Simulation summary

Calculations on Bi₄OSe₂ (R-3m, #166) with r2SCAN+rVV10 yield a net magnetic moment of 0.00 μB per formula unit. Calculations on MoOsSi (Pnma) with r2SCAN yield a net moment per formula unit of 0.00 μB. With rVV10+SOC, we obtain for FeMnO₂ (P4/mmm, #123) (remark: other calculations of this phase find no net moment) a magnetic moment per formula unit of 6.82 μB. With r2SCAN+U, we obtain for ilmenite-type PbCaO₃ a net magnetic moment of 0.00 μB per formula unit. Calculations on RbPbBiF6 (Imm2) with r2SCAN yield a magnetic moment of 0.00 μB/formula unit. With r2SCAN, we obtain for Cr₃K₂As₃ (Pm, #6) a magnetic moment per formula unit of 0.00 μB. Calculations on PtTe₄ (P2/m, #10) with r2SCAN+rVV10 yield a net magnetic moment of 0.00 μB per formula unit. Calculations on Co₂AsTe₂ (P6₃/mmc, #194) with r2SCAN yield a total magnetic moment of 0.00 μB per formula unit. Calculations on Al₄Fe₅Mn (P4/m, #83) with PBEsol yield a magnetic moment of 0.05 μB/formula unit. With r2SCAN, we obtain for BiZn₂Y₅ (I4/mcm, #140) a magnetic moment of 0.28 μB per formula unit. With r2SCAN+U+rVV10, we obtain for Mn₄SiO₇TeBr₂ (P2₁/m, #11) a total spin moment of 0.00 μB per formula unit. Calculations on Ni₃Cr₂TiP₆O₂₄ (R3, #146) with r2SCAN+U yield a magnetic moment of 2.00 μB per formula unit. With HSE06, we obtain for Al₇In₅O₁₈ (Cm, #8) a net magnetic moment of 0.00 μB per formula unit. With LDA, we obtain for Ge₂V₂Te₅ (P-3m1, #164) (remark: another spin order may be lower) a magnetic moment of 4.11 μB/formula unit. Calculations on La2CrAlO6 (P4/mmm) with mTASK (remark: not the ground state) yield a net moment of 3.0 μB/formula unit. With r2SCAN, we obtain for SnCo₂LaSb (P4/nmm, #129) a total moment μ_tot of 0.00 μB per formula unit. Calculations on CoVSe2 (P-4m2) with r2SCAN+rVV10 yield a total magnetic moment per formula unit of 0.00 μB. With r2SCAN, we obtain for cubic LuKRb₂F₆ a total spin moment of 0.00 μB/formula unit. Calculations on FeMnBi₃Sb₃O₁₄ (R-3m, #166) with MS-PBEl (remark: not the ground state) yield a total spin moment of 9.00 μB per formula unit. Calculations on Nb₅Bi₂Na₇O₂₁ (R-3, #148) with r2SCAN yield a total magnetic moment per formula unit of 0.00 μB. Calculations on Ni₃TiLi₄O₈ (C2/m, #12) with r2SCAN (remark: another spin order may be lower) yield a total spin moment per formula unit of 4.0 μB. Calculations on Mg2TeCl2 (R-3m) with HSE06+D3 yield a magnetic moment of 0.00 μB per formula unit. With vdW-DF3-opt2, we obtain for SnTe (Pnma, #62) a total magnetic moment of 0.00 μB per formula unit. Calculations on Nb₂Mn₂SrO₉ (Cmc2₁, #36) with PBE+U (remark: another spin order may be lower) yield a net magnetic moment of 7.99 μB per formula unit. Calculations on In₂Zn₁₅O₁₈ (Amm2, #38) with r2SCAN yield a total spin moment of 0.00 μB per formula unit. With r2SCAN+U, we obtain for Mg₅CuO₆ (C2, #5) a total moment μ_tot of 0.00 μB per formula unit. Calculations on cubic Si₃N₄ with PBE yield a net moment of 0.00 μB/formula unit. With r2SCAN, we obtain for CaLa31 (Pm-3m) a total magnetic moment of 0.00 μB/formula unit. Calculations on BiNiYbF (P4/nmm, #129) with r2SCAN (remark: the magnetic order is undecided) yield a magnetic moment per formula unit of 0.83 μB. With PBEsol, we obtain for SnIrMn₂Sc₃Ge₂ (Amm2, #38) (remark: another spin order may be lower) a total magnetic moment of 5.38 μB per formula unit. With PBEsol, we obtain for Mn₄V₃Si (Pmmm, #47) (remark: another spin order may be lower) a magnetic moment of 0.74 μB per formula unit. Calculations on Ga₂Ge₃O₉ (Cm, #8) with HSE06 yield a net magnetic moment of 0.00 μB per formula unit.